Computed values

intermetallic CaNiBi₂ [P4/nmm, No. 129] by r2SCAN+rVV10 => crystallographic density Dx 8.68 g/cm³
Lu₆WO₁₂ (lutetium tungsten oxide) [R3̄, No. 148] by r2SCAN+rVV10 => crystallographic density Dx 9.86 g/cm³, signed distance to the hull of all other phases (positive above) -11 meV atom⁻¹, cohesive energy Ec 7.35 eV atom⁻¹
Zr₃Si₅C₈ [P3m1, No. 156] by DFT (PBEsol) => crystallographic density Dx 4.265 g/cm³, average nearest-neighbor distance ⟨dNN⟩ 1.944 Å, lattice constant a 3.237 Å, unit-cell edge length c 21.89 Å, average distance from the Zr site to its 4 nearest neighbors 2.133 Å
intermetallic Mo₆RhAg [Pm3̄, No. 200] by r2SCAN meta-GGA => crystallographic density Dx 10.54 g/cm³, average nearest-neighbor distance ⟨dNN⟩ 2.533 Å, lattice constant a 4.986 Å, average distance from the Rh site to its 12 nearest neighbors 2.777 Å
Rn [Im-3m] by HSE06+D3 => crystallographic density Dx 4.806 g/cm³, average nearest-neighbor distance ⟨dNN⟩ 4.636 Å, lattice constant a 5.353 Å, shortest interatomic distance involving Rn 4.636 Å
Mn2AlSi [I4/mmm] by r2SCAN meta-GGA => crystallographic density Dx 5.32 g/cm³, signed distance to the hull of all other phases (positive above) 33 meV atom⁻¹, cohesive energy Ec 3.99 eV atom⁻¹, density of states at the Fermi level 0.62 per eV per atom
La13Ga2 [P-1] by r2SCAN meta-GGA => crystallographic density Dx 6.19 g/cm³
Sr₂BeZn₃P₄ (strontium beryllium zinc phosphide) [P3̄m1, No. 164] by r2SCAN meta-GGA => crystallographic density Dx 4.24 g/cm³, signed distance to the hull of all other phases (positive above) 25 meV atom⁻¹, cohesive energy Ec 3.35 eV atom⁻¹
Li₂VMo₃N₆ (lithium vanadium molybdenum nitride) [P6₃/mcm, No. 193] by r2SCAN meta-GGA => crystallographic density Dx 6.64 g/cm³, signed distance to the hull of all other phases (positive above) -70 meV atom⁻¹, cohesive energy Ec 5.40 eV atom⁻¹, density of states at the Fermi level 0.05 per eV per atom
Cu₇Ge (copper germanide) [Fm3̄m, No. 225] by r2SCAN meta-GGA => crystallographic density Dx 9.05 g/cm³, signed distance to the hull of all other phases (positive above) 11 meV atom⁻¹, cohesive energy Ec 3.88 eV atom⁻¹, density of states at the Fermi level 0.23 per eV per atom
Si₀.₈₉La₀.₁₁OxNy glass (N/(N+O) = 0.65) by r2SCAN+rVV10 (remark: a learned potential made the glass) => mass density ρm 3.32 g/cm³
Al₂O₃-MgO-SiO₂ glass (36.2 mol% SiO₂ and 25 mol% Al₂O₃, balance MgO) by r2SCAN+rVV10 (remark: a learned potential made the glass) => mass density ρm 2.90 g/cm³